Cs8Ta7ReSi8S40 (P1) by HSEsol -> volume of the unit cell (64 atoms) 1650 Å³
La3Te4 (#220) by PBE+D3 -> unit cell volume (28 atoms) 870.5 Å³, volume per atom 31.09 Å³
Pb3HgSe2Te2 (#166) by PBEsol -> cell volume (hexagonal axes, Z = 3) 700.6 Å³, volume per atom 29.19 Å³
In2HfCl2Br4 (#12) by HSE06 -> conventional cell volume 602.7 Å³, number of atoms in the cell 18, volume per atom 33.48 Å³
Ga3AlN4 (#121) by CHGNet 0.3.0 (machine-learned potential) -> unit-cell volume 182.6 Å³, number of formula units Z 2
K2NaI3 (#71) by r²SCAN -> unit-cell volume (12 atoms) 490.8 Å³
sigma-phase Ta2Al by r2SCAN+SOC -> unit-cell volume (Z = 10) 508.6 Å³
PbGaTeO6 (P-31c) by r²SCAN -> conventional cell volume 229.5 Å³, number of atoms in the cell 18
HoFeO3 (Pnma) by LDA -> cell volume 193.6 Å³, number of formula units Z 4
Ti4MoWCr6 (#139) by MACE-MPA-0 (machine-learned potential) -> volume of the unit cell 338.2 Å³, number of atoms in the cell 24, volume per atom 14.09 Å³
Mn(CN)2 (#12) by r2SCAN+rVV10 -> volume of the conventional unit cell (Z = 4) 286.4 Å³, volume per atom 14.32 Å³
double perovskite Ba2ScTaO6 (Fm-3m) by HSE06 -> volume of the unit cell (Z = 4) 555.6 Å³
Na2BeGeP2 (#156) by r²SCAN -> unit cell volume 117.6 Å³, number of formula units Z 1
B1 magnesium selenide by MS-PBEl -> cell volume V 166.6 Å³, number of formula units Z 4
InAu2Sb (#123) by r2SCAN-L -> volume of the unit cell 94.50 Å³, number of formula units Z 1
MgCd3S4 (#12) by PET-OMat-S (machine-learned potential) -> cell volume 322.3 Å³, number of formula units Z 2
Ti3OsB4 (Amm2) by PBEsol -> volume of the unit cell 158.9 Å³, number of atoms in the cell 16
SrMg5O6 (#12) by HSE06 -> cell volume (Z = 2) 256.3 Å³
Sc5Sb4Se (#71) by r²SCAN -> unit cell volume (20 atoms) 491.1 Å³, volume per atom 24.56 Å³
Rh3Al5 (#42) by r²SCAN -> volume of the unit cell (32 atoms) 455.7 Å³
HfZrSi2 (P21/m) by PET-MAD-S 1.6 (machine-learned potential) -> cell volume (8 atoms) 138.5 Å³
Y2InN (#166) by PBEsol -> cell volume V (hexagonal axes, Z = 3) 246.3 Å³
ZnInAsSe (#31) by r2SCAN+rVV10 -> cell volume V 202.6 Å³, number of atoms in the cell 8
α-TiCl3 (R-3) by r2SCAN+rVV10 -> conventional cell volume (hexagonal axes) 538.3 Å³, number of formula units Z 6
La3Pt3InGaSn (#6) by HSE06 -> conventional cell volume 207.6 Å³, number of atoms in the cell 9
Nb3TiC2Ge2 (#156) by HSE06 -> conventional cell volume 111.1 Å³, number of formula units Z 1, volume per atom 13.89 Å³
LaMgPO (#166) by PBEsol -> conventional cell volume (hexagonal axes, Z = 6) 464.2 Å³
Sc4CNS2 (#10) by r²SCAN -> unit cell volume (Z = 1) 117.8 Å³
BaLaMgRuO6 (R3) by r2SCAN+rVV10 -> cell volume V (hexagonal axes) 376.2 Å³, number of atoms in the cell 30
CuGeP2 (#122) by PET-OMAD-S (machine-learned potential) -> volume of the unit cell 293.3 Å³, number of atoms in the cell 16, volume per atom 18.33 Å³
Nb2CoCuAl4 (#166) by SevenNet-0 (machine-learned potential) -> volume of the unit cell (hexagonal axes) 354.4 Å³, number of formula units Z 3
Ca2PbBiO6 (#146) by PBEsol -> cell volume V (hexagonal axes, Z = 3) 436.2 Å³